First-principles data

We ran DFT (r2SCAN) on As₄Ca₃Cu₂Ni₂ (P3̄m1) and found that its energy above the convex hull is 37 meV per atom, its cohesive energy Ec is 3.97 eV/atom, its Fermi-level density of states is 0.36 per eV per atom, its band value of the electronic specific heat coefficient is 9.2 mJ/(mol K²) and its theoretical density is 5.28 g/cc.
When Ga₁₃Mg₃ (Amm2) is calculated with DFT (r2SCAN), the energy above the convex hull is 110 meV per atom, the cohesive energy Ec is 2.61 eV/atom, the Fermi-level density of states is 0.38 per eV per atom, the band value of the electronic specific heat coefficient is 14.1 mJ/(mol K²) and the theoretical density is 5.65 g/cc.
When TaSb2 (C2/m) (element: Sb) is calculated with r2SCAN+rVV10, harmonic, at constant volume, the r2SCAN harmonic phonon heat capacity at 298 K is 71.7 J/(mol K).
We ran DFT (r2SCAN) on CuIrMgSc (F4̄3m) and found that its min. optical phonon freq. at Γ (imag. as negative) is 116.3 cm-1, its orientation-averaged linear thermal expansion coefficient αL(300 K) is 12.07 ppm/K, its Gruneisen gamma at 300 K is 1.833, its Cp(300 K) is 96.20 J/(mol K) and its entropy at 298.15 K is 135.16 J/(mol K).
When Al₂FeMnNi₂Ti₂ (P4̄m2) is calculated with PBEsol+DMFT, the linear specific heat coefficient γ is 19.248 mJ/(mol K²).
When AlCu₂La₂ (Immm) is calculated with DFT (r2SCAN), the energy above the convex hull is 9 meV per atom, the cohesive energy Ec is 4.14 eV/atom, the Fermi-level density of states is 1.00 per eV per atom, the band value of the electronic specific heat coefficient is 11.80 mJ/(mol K²) and the theoretical density is 6.38 g/cc.
We ran DFT (r2SCAN) on amorphous Fe70B24Co6 (remark: a learned potential made the glass) and found that its vibrational entropy S_vib at 300 K is 2.83 k_B per atom and its E_ZPE is 52.4 meV per atom.
We ran r2SCAN+rVV10 on Am₃N₂ (P3̄m1) and found that its energy above the convex hull is 0.0 meV per atom, its cohesive energy Ec is 4.65 eV/atom, its Fermi-level density of states is 0.69 per eV per atom, its band value of the electronic specific heat coefficient is 8.10 mJ/(mol K²), its theoretical density is 12.97 g/cc and its ΔEf with SOC is -1.216 eV/atom.
When Au7Sn5 (P-1) is calculated with DFT (r2SCAN), the energy above the convex hull is 72 meV per atom, the cohesive energy Ec is 3.39 eV/atom, the Fermi-level density of states is 0.36 per eV per atom, the band value of the electronic specific heat coefficient is 10.2 mJ/(mol K²), the theoretical density is 12.31 g/cc and the ΔEf with SOC is -0.031 eV/atom.
When Pd4CuBi (C2/m) is calculated with DFT (r2SCAN), the energy above the convex hull is 56 meV per atom, the cohesive energy Ec is 3.91 eV/atom, the Fermi-level density of states is 0.39 per eV per atom, the band value of the electronic specific heat coefficient is 5.52 mJ/(mol K²), the theoretical density is 12.08 g/cc and the ΔEf with SOC is -0.111 eV/atom.
When ordered Ta₁.₅Nb₀.₅GaB (P3m1) is calculated with DFT (r2SCAN), the energy above the convex hull is 102 meV per atom, the cohesive energy Ec is 6.59 eV/atom, the Fermi-level density of states is 0.22 per eV per atom, the band value of the electronic specific heat coefficient is 2.04 mJ/(mol K²), the theoretical density is 11.09 g/cc and the ΔEf with SOC is -0.546 eV/atom.
When As₂Ca₄S (I4̄2d) is calculated with DFT (r2SCAN), the lattice vibrational entropy at 50 K is 20.3 J/(mol K), the lattice vibrational entropy at 100 K is 76.3 J/(mol K), the lattice vibrational entropy at 200 K is 170.8 J/(mol K), the lattice vibrational entropy at 298 K is 235.2 J/(mol K), the lattice vibrational entropy at 600 K is 353.5 J/(mol K) and the lattice vibrational entropy at 1000 K is 441.7 J/(mol K).
When BeCrS₇Sm₃ (P6₃) is calculated with DFT (r2SCAN), the lattice vibrational entropy at 50 K is 32 J/(mol K), the lattice vibrational entropy at 100 K is 103 J/(mol K), the lattice vibrational entropy at 200 K is 238 J/(mol K), the lattice vibrational entropy at 298 K is 338 J/(mol K), the lattice vibrational entropy at 600 K is 535 J/(mol K) and the lattice vibrational entropy at 1000 K is 684 J/(mol K).
When CoNi₄ (I4/m) is calculated with PBEsol+DMFT, the linear specific heat coefficient γ is 136.85 mJ/(mol K²).
When Ge₄Ni₃TiY₂ (P4̄m2) is calculated with DFT (r2SCAN), the energy above the convex hull is 61 meV per atom, the cohesive energy Ec is 4.96 eV/atom, the Fermi-level density of states is 0.43 per eV per atom, the band value of the electronic specific heat coefficient is 10.1 mJ/(mol K²) and the theoretical density is 6.92 g/cc.
We ran DFT (r2SCAN) on GaMnZr₂ (P4/mmm) and found that its energy above the convex hull is 142 meV per atom, its cohesive energy Ec is 4.67 eV/atom, its Fermi-level density of states is 0.55 per eV per atom, its band value of the electronic specific heat coefficient is 5.16 mJ/(mol K²) and its theoretical density is 6.74 g/cc.
We ran DFT (r2SCAN) on CuGe₂LaZn (I4̄m2) and found that its energy above the convex hull is 13 meV per atom, its cohesive energy Ec is 3.97 eV/atom, its Fermi-level density of states is 0.29 per eV per atom, its band value of the electronic specific heat coefficient is 3.45 mJ/(mol K²) and its theoretical density is 7.30 g/cc.
We ran DFT (r2SCAN) on AlIn₅Mg₆ (Immm) and found that its energy above the convex hull is 17 meV per atom, its cohesive energy Ec is 2.26 eV/atom, its Fermi-level density of states is 0.35 per eV per atom, its band value of the electronic specific heat coefficient is 10.0 mJ/(mol K²) and its theoretical density is 4.69 g/cc.
We ran DFT (r2SCAN) on AlGa₄Hf (P2₁/m) and found that its energy above the convex hull is 121 meV per atom, its cohesive energy Ec is 3.73 eV/atom, its Fermi-level density of states is 0.30 per eV per atom, its band value of the electronic specific heat coefficient is 4.26 mJ/(mol K²), its theoretical density is 7.74 g/cc and its ΔEf with SOC is -0.175 eV/atom.
When the Co₃Ta (0001) surface (P6₃/mmc) (4.1 Å film) is calculated with PBEsol+DMFT, the linear specific heat coefficient γ is 30.272 mJ/(mol K²).
We ran PBEsol+DMFT on Co3Pd4Ni (Pmm2) (-1% uniaxial strain along [010]) and found that its linear specific heat coefficient γ is 287.84 mJ/(mol K²).
When CrMo₂Ti (F4̄3m) is calculated with DFT (r2SCAN), the energy above the convex hull is 133 meV per atom, the cohesive energy Ec is 4.83 eV/atom, the Fermi-level density of states is 0.80 per eV per atom, the band value of the electronic specific heat coefficient is 7.60 mJ/(mol K²) and the theoretical density is 8.15 g/cc.
When CaPt₈Y₃ (P3m1) is calculated with DFT (r2SCAN), the energy above the convex hull is 87 meV per atom, the cohesive energy Ec is 6.07 eV/atom, the Fermi-level density of states is 0.54 per eV per atom, the band value of the electronic specific heat coefficient is 15.4 mJ/(mol K²), the theoretical density is 13.8 g/cc and the ΔEf with SOC is -1.064 eV/atom.
We ran DFT (r2SCAN) on Ni₃Al with 6/15 substitution of Ni atoms by Pt and 2/5 substitution of Al atoms by Sb and found that its volumetric change from elements to compound is -11.0 %, its heat of formation is -0.437 eV/atom and its formation energy relative to competing phases is 0.026 eV/atom.
When CaGa₄Pd₆ (P6̄m2) is calculated with DFT (r2SCAN), the energy above the convex hull is 0.0 meV per atom, the cohesive energy Ec is 4.22 eV/atom, the Fermi-level density of states is 0.30 per eV per atom, the band value of the electronic specific heat coefficient is 7.7 mJ/(mol K²) and the theoretical density is 8.86 g/cc.
When Y2MgZrO6 (P21/c) is calculated with DFT (r2SCAN), the CV,m at 50 K is 25 J/(mol K), the CV,m at 100 K is 75 J/(mol K), the CV,m at 200 K is 156 J/(mol K), the CV,m at 298 K is 196 J/(mol K), the CV,m at 600 K is 233 J/(mol K) and the CV,m at 1000 K is 243 J/(mol K).
We ran r2SCAN+rVV10 on C₁₈H₁₆IS₈ (P1̄) and found that its energy above the convex hull is 189 meV per atom, its cohesive energy Ec is 4.63 eV/atom, its Fermi-level density of states is 0.11 per eV per atom, its band value of the electronic specific heat coefficient is 11.6 mJ/(mol K²), its theoretical density is 1.95 g/cc and its ΔEf with SOC is 0.070 eV/atom.
We ran PBEsol+DMFT on AgAl₅Co (R3m) (on the lattice of CoCuAl5) and found that its linear specific heat coefficient γ is 12.607 mJ/(mol K²).
We ran r2SCAN+rVV10 on Au₂NSSr₆ (P2₁/c) and found that its energy above the convex hull is 95 meV per atom, its cohesive energy Ec is 3.67 eV/atom, its Fermi-level density of states is 0.63 per eV per atom, its band value of the electronic specific heat coefficient is 14.8 mJ/(mol K²), its theoretical density is 5.35 g/cc and its ΔEf with SOC is -0.954 eV/atom.
When Cu₄Sb₃SnSr₂ (P4̄m2) is calculated with DFT (r2SCAN), the energy above the convex hull is 14 meV per atom, the cohesive energy Ec is 3.50 eV/atom, the Fermi-level density of states is 0.33 per eV per atom, the band value of the electronic specific heat coefficient is 7.8 mJ/(mol K²), the theoretical density is 6.81 g/cc and the ΔEf with SOC is -0.492 eV/atom.
When CoCu₂Y₃ (Pnma) is calculated with DFT (r2SCAN), the energy above the convex hull is 67 meV per atom, the cohesive energy Ec is 4.28 eV/atom, the Fermi-level density of states is 0.67 per eV per atom, the band value of the electronic specific heat coefficient is 9.48 mJ/(mol K²) and the theoretical density is 5.81 g/cc.
When MnFeP₄O₁₂ (manganese iron cyclotetraphosphate) (C2/c) is calculated with r2SCAN+U, the CV,m at 50 K is 47 J/(mol K), the CV,m at 100 K is 119 J/(mol K), the CV,m at 200 K is 223 J/(mol K), the CV,m at 298 K is 286 J/(mol K), the CV,m at 600 K is 382 J/(mol K) and the CV,m at 1000 K is 421 J/(mol K).